DFT-r2SCAN gives Cu3 Sn4 [C2/m] (in the Au3Sn4 lattice) a lowest zone-center optical phonon frequency (negative if imaginary) of 38.24 cm-1.

r²SCAN with HSE06's shift predicts that non-crystalline (HfO2)0.54(ZrO2)0.35(BaO)0.11 (remark: a learned potential made the glass) has a calculated Tauc gap energy E_T of 5.31 eV and a refractive index (633 nm) of 2.066.